{"compound": "Zr₃NbC₂N₂", "space_group": "P-6m2, no. 187", "system": "(11-20) slab, film thickness 6.3 Å", "method": "DFT (r2SCAN)", "surface energy σ [J/m^2]": 2.93}
{"compound": "Cs2HfF6", "space_group": "P-3m1", "system": "(10-10) surface, ending in Cs over F", "method": "DFT (r2SCAN)", "surface energy σ [J/m^2]": 0.20}